First-principles data

[r²SCAN+rVV10] PtTeS/GaSe heterobilayer: binding energy = 13.83 meV/Å², spacing = 3.37 Å, interface dipole = 0.249 eV
[r²SCAN+rVV10 shifted to the HSE06 gap] (NH4)2Zn(H2P2O7)2·2H2O in P-1: refractive index at 589 nm (at 42° from a) = 1.53, refractive index at 589 nm (at 46° from b) = 1.54, refractive index at 589 nm (at 19° from c) = 1.57
[r²SCAN] Ba2Cu3O6 in P2/m: largest spin moment within a sphere = 0.57 μB
[r²SCAN+rVV10] Bi4Te3Se3 in Cm, for T = 300 K: median speed (heat carriers along the worst direction) = 0.81 km/s, median lifetime (heat carriers along the worst direction) = 71 ps
[r²SCAN] Au3ScO6 in P-1: bulk modulus = 119 GPa
[HSE06+SOC] GeIrTe in P21/c, holes: highest power factor over relaxation time (with a coefficient of at least 100 microvolt per K, 300 K) = 16 ×10¹⁰ W/(m K² s)
[HSE] Cu2InBSe4 in I-4, Cu vacancy, site 2c at 0 0.5 0.25: transition level above valence band (0/-1) = 0.09 eV, transition level below conduction band (0/-1) = 1.63 eV
[the study of adsorption in HSE06 (starting from r²SCAN's structures)] Ca2Zr3O8 in C2/m, (100) facet: adsorption energy of H2O by HSE06 = -0.87 eV